[r2SCAN+U] silver iron fluoride AgFe2F8 (space group #12): density of states effective mass for electrons = 5.9 m0, N_c at room temperature = 3.6e+20 cm^-3, gap to the next-higher conduction band in the same spin channel = 1.87 eV, valence-band hole effective mass = 5.5 m0, valence-band density-of-states effective mass = 12 m0, effective density of states for holes at room temperature = 1.1e+21 cm^-3
[r2SCAN+rVV10 with HSE06 band edges] barium indium selenide BaIn2Se4 (space group #70), point defect Mg_In, site 32h at 0.09 0.3 0.25, in the growth that favours it most (remark: further charges may be stable): defect formation energy at mid-gap = 0.30 eV
[r2SCAN] TiW intermetallic (space group #59): worst-axis resistivity scaling figure of merit ρ_0 × λ = 21.5 ×10⁻¹⁶ Ω m²
[r2SCAN+rVV10] F-43m TbNiSb(110) on Cmcm CaSO4(100): ideal work of separation = 0.998 J/m², shortest nearest-neighbour distance across the interface = 2.31 Å, interface dipole potential = 0.149 eV